## Ba3CoO5 (space group I4/mcm, tetragonal)
r²SCAN+U results
unit cell volume: 618.1 Å³
number of atoms in the cell: 36

## Mg3S4Zn (space group P4/mmm, tetragonal)
MACE-MPA-0 (machine-learned potential) results
unit cell volume: 139.7 Å³
number of formula units Z: 1
volume per atom: 17.46 Å³

## C2CdO4 (space group P21/c, monoclinic)
r2SCAN meta-GGA results
unit-cell volume (14 atoms): 165.1 Å³

## Ni9Sc5Si7 (space group P-6, hexagonal)
r2SCAN meta-GGA results
unit cell volume: 285.4 Å³
number of atoms in the cell: 21
volume per atom: 13.59 Å³

## BiKSSe (space group Cm, monoclinic)
HSE06 hybrid DFT results
remark: doubtful: this method may have relaxed the cell to another structure than the given one
unit cell volume (8 atoms): 269.8 Å³

## FeNiO3 (space group R-3, rhombohedral)
PET-OMat-S (machine-learned potential) results
unit cell volume (hexagonal axes, Z = 6): 304.6 Å³

## HgCd2STe2 (space group P3m1)
DFT (PBE) results
volume of the conventional unit cell: 197.3 Å³
number of formula units Z: 1

## Cu5GaO4 (space group P4/mmm, tetragonal)
r2SCAN meta-GGA results
volume of the unit cell: 110.4 Å³
number of formula units Z: 1

## InLu2Zn (space group P4/mmm, tetragonal)
r²SCAN+D3(BJ)-ATM results
conventional cell volume (Z = 1): 89.16 Å³
volume per atom: 22.29 Å³

## AgS (space group P63/mmc, hexagonal)
r²SCAN+rVV10 results
conventional cell volume (12 atoms): 260.2 Å³

## Au5Rb (space group P6/mmm, hexagonal)
PET-OMAD-S (machine-learned potential) results
volume of the conventional unit cell (6 atoms): 127.3 Å³

## Y2Ni4AlSi3 (space group P-4m2)
r2SCAN meta-GGA results
unit cell volume (10 atoms): 149.6 Å³

## MnGaSn (space group I4mm)
DFT (PBEsol) results
remark: not the ground state
unit cell volume: 95.66 Å³
number of atoms in the cell: 6

## L12 NiAu3 (space group Pm-3m)
WC results
unit-cell volume (4 atoms): 63.03 Å³

## In2Ni3Sn (space group Pmma, orthorhombic)
r2SCAN meta-GGA results
volume of the unit cell (Z = 2): 204.1 Å³

## AgGa3 (space group P4/mmm, tetragonal)
PET-OMat-S (machine-learned potential) results
cell volume V (Z = 1): 73.13 Å³
volume per atom: 18.28 Å³